First-principles data

Crystal	Space group	System	Functional	Remark	Result
TiTaCr4	F-43m	-2% biaxial strain in the (110) plane	PBEsol+DMFT	-	largest paramagnetic-state d-shell local moment at long times 0.142 μB; largest instantaneous d-shell moment m_inst 1.971 μB; quasiparticle mass renormalization 1.209
C12H11BrO4	P-1, No. 2	-	r2SCAN+rVV10	-	E_hull 271 meV atom⁻¹; cohesive energy Ec 4.93 eV per atom; density ρ 1.85 g/cm³
BaYAgSe3	Cmcm	Y vacancy	HSE	-	charge-state transition level (+/0) referenced to the VBM 0.28 eV; charge-state transition level (+/0) under the CBM 1.79 eV; charge-state transition level (2-/3-) referenced to the VBM 0.86 eV; charge-state transition level (2-/3-) under the CBM 1.21 eV
ordered Sn0.5Ge0.5I2	P2/m, No. 10	start: r²SCAN	G0W0 from r2SCAN	-	minimum direct G0W0 band gap (r2SCAN starting point) 3.07 eV; r2SCAN-based G0W0 direct–fundamental gap difference 0.17 eV
barium palladium phosphide (BaPd3P2)	C2/m, No. 12	(2 0 -1)-oriented surface	r²SCAN	-	surface formation energy 0.80 J/m^2
CaNi5	Imma	-	r²SCAN	-	hyperbolic window width 0.00 eV; average imaginary part of the interband relative permittivity (800–2500 nm) 36
lithium yttrium plutonium telluride (Li3Y2PuTe6)	C2/m, No. 12	-	r2SCAN+rVV10	-	E_hull 2 meV atom⁻¹; cohesive energy Ec 4.15 eV per atom; density ρ 5.80 g/cm³; formation energy per atom including spin-orbit coupling -1.447 eV per atom
WNbPt2	Cmmm	-	SevenNet-l3i5 (machine-learned potential)	-	E_f -0.42 eV per atom
yttrium borate (YBO3)	Cmcm, No. 63	-	HSE	-	calculated smallest direct band-gap energy Eg,dir 6.11 eV; bandgap calculated with spin–orbit coupling (SOC) 6.01 eV
Sr3TeS2	P-3m1, No. 164	-	r2SCAN+rVV10	-	effective mass of electrons 0.40 mₑ
Ag2CuPS4	I-4, No. 82	holes in the valence band	HSE06 + SOC	-	S (600 K, doping 1e+18 cm⁻³) 764 uV/K; S (600 K, doping 1e+19 cm⁻³) 566 uV/K; S (600 K, doping 1e+20 cm⁻³) 370 uV/K; S (600 K, doping 1e+21 cm⁻³) 191 uV/K
LiCuNp2O2Te2	P-4m2, No. 115	-	r²SCAN	-	largest spin magnetic moment in an atom-centered sphere 3.35 μB
La-Ni-Al compound LaNi2Al9	I41/amd, No. 141	-	r²SCAN	-	calculated energy gap 0.00 eV
Ti-Cr-Ir-Zn compound TiCrIrZn	F-43m, No. 216	(1 1 0)-oriented surface, film 8.5 angstroms in thickness	LDA	-	workfunction 4.87 eV
LiSn2I5	C2	+1% uniaxial strain along [100]	mBEEF	-	uniaxial stress (tension positive) 0.161 GPa
diamond-cubic silicon	-	diffusion of interstitial germanium, q=+2	RPA+ on r2SCAN's orbitals	In r2SCAN, at the highest saddle, a mostly empty level lies below the host's valence edge, so the defect may not quite hold this charge there; r2SCAN's gap at that k-point is only 0.28 eV in one structure, and the RPA is unsure at small gaps	migration energy for three-dimensional diffusion 1.33 eV